1. tetragonal Ru3Pt5 [P4/mmm, tetragonal]: r²SCAN cell volume 117.0 Å³, number of atoms in the cell 8
2. rhombohedral SnSiGe2 [R3m, rhombohedral]: PET-OMAD-S (machine-learned potential) cell volume V (hexagonal axes) 593.3 Å³, number of formula units Z 6